First-principles data

We ran DFT-r2SCAN on PdZn2 (Cmcm) and found that its ε″ (interband, 3 eV) is 8.5 and its ε″ (interband, 5 eV) is 6.9.

When Cu$_4$Ba$_3$As$_4$ (C2/m, No. 12) is calculated with DFT-r2SCAN, the ε″ (interband, 3 eV) is 9.2 and the ε″ (interband, 5 eV) is 7.4.

We ran DFT-r2SCAN on GaMn$_4$Ti$_5$ (P4/mmm, No. 123) and found that its ε″ (interband, 0.5 eV) is 39, its ε″ (interband, 0.75 eV) is 35, its ε″ (interband, 1 eV) is 35, its ε″ (interband, 1.25 eV) is 26, its ε″ (interband, 1.5 eV) is 25 and its ε″ (interband, 2 eV) is 25.

When SnGa$_4$Au$_3$La$_2$ (P$\bar{4}$m2, No. 115) is calculated with DFT-r2SCAN, the ε″ (interband, 0.5 eV) is 61, the ε″ (interband, 0.75 eV) is 32, the ε″ (interband, 1 eV) is 24, the ε″ (interband, 1.25 eV) is 25, the ε″ (interband, 1.5 eV) is 23 and the ε″ (interband, 2 eV) is 22.

When 2H-NbSe2 (P63/mmc) is calculated with r²SCAN+rVV10, the ε″ (interband, 0.5 eV) is 0.08, the ε″ (interband, 0.75 eV) is 2.0, the ε″ (interband, 1 eV) is 3.8, the ε″ (interband, 1.25 eV) is 4.2, the ε″ (interband, 1.5 eV) is 8.8 and the ε″ (interband, 2 eV) is 5.6.

When Zn$_4$Cu$_8$Sc (I4/mmm, No. 139) is calculated with DFT-r2SCAN, the ε″ (interband, 0.5 eV) is 110, the ε″ (interband, 0.75 eV) is 81, the ε″ (interband, 1 eV) is 51, the ε″ (interband, 1.25 eV) is 27, the ε″ (interband, 1.5 eV) is 18 and the ε″ (interband, 2 eV) is 11.

We ran DFT-r2SCAN on ZnAu$_2$Mg$_3$Y$_3$ (P$\bar{6}$2m, No. 189) and found that its ε″ (interband, 0.5 eV) is 68, its ε″ (interband, 0.75 eV) is 44, its ε″ (interband, 1 eV) is 29, its ε″ (interband, 1.25 eV) is 29, its ε″ (interband, 1.5 eV) is 25 and its ε″ (interband, 2 eV) is 18.

When SrRuSn2 (P21/m) is calculated with DFT-r2SCAN, the ε″ (interband, 3 eV) is 8.8 and the ε″ (interband, 5 eV) is 6.5.

When NdCoSi3 (I4mm) is calculated with DFT-r2SCAN, the ε″ (interband, 3 eV) is 17 and the ε″ (interband, 5 eV) is 13.

When Zn$_2$Y$_2$Si$_3$ (Cmcm, No. 63) is calculated with DFT-r2SCAN, the ε″ (interband, 3 eV) is 17 and the ε″ (interband, 5 eV) is 8.3.

We ran DFT-r2SCAN on Rh$_2$FeMg (Fm$\bar{3}$m, No. 225) and found that its ε″ (interband, 3 eV) is 17 and its ε″ (interband, 5 eV) is 5.2.

When PdMg$_4$Ca (Pmma, No. 51) is calculated with DFT-r2SCAN, the ε″ (interband, 3 eV) is 3.7 and the ε″ (interband, 5 eV) is 2.5.

We ran DFT-r2SCAN on AuVTi$_2$N (P4/mmm, No. 123) and found that its ε″ (interband, 0.5 eV) is 41, its ε″ (interband, 0.75 eV) is 23, its ε″ (interband, 1 eV) is 19, its ε″ (interband, 1.25 eV) is 24, its ε″ (interband, 1.5 eV) is 29 and its ε″ (interband, 2 eV) is 26.

We ran DFT-r2SCAN on InRh$_2$NiC (P4/mmm, No. 123) and found that its ε″ (interband, 0.5 eV) is 31, its ε″ (interband, 0.75 eV) is 34, its ε″ (interband, 1 eV) is 33, its ε″ (interband, 1.25 eV) is 24, its ε″ (interband, 1.5 eV) is 23 and its ε″ (interband, 2 eV) is 14.

When Ce2CoRu3 (#166) is calculated with DFT-r2SCAN, the ε″ (interband, 0.5 eV) is 91, the ε″ (interband, 0.75 eV) is 77, the ε″ (interband, 1 eV) is 65, the ε″ (interband, 1.25 eV) is 60, the ε″ (interband, 1.5 eV) is 54 and the ε″ (interband, 2 eV) is 35.

When Ga$_4$Pt$_4$Y$_3$ (Immm, No. 71) is calculated with DFT-r2SCAN, the ε″ (interband, 3 eV) is 14 and the ε″ (interband, 5 eV) is 6.7.